Calculated properties

r²SCAN predicts that MnV$_2$TeO$_7$ [No. 2] has a volume of the conventional unit cell of 285.1 Å³ and a number of atoms in the cell of 22. r²SCAN+rVV10 gives AuSbO [No. 14] a volume of the conventional unit cell (72 atoms) of 1381 Å³ and a volume per atom of 19.18 Å³. HSE gives InHgBi2Sb2 [Pm] a volume of the conventional unit cell (Z = 1) of 184.4 Å³. r²SCAN+D3(BJ) predicts that K$_2$PI$_5$ [No. 107] has a unit cell volume (Z = 2) of 672.0 Å³.